When SrPa2O6 in Immm is calculated with r2SCAN meta-GGA, the unit cell volume is 244.3 Å³ and the number of atoms in the cell is 18. We ran r2SCAN meta-GGA on MgAl3 in P3m1 and found that its unit cell volume (Z = 3) is 215.4 Å³ and its volume per atom is 17.95 Å³.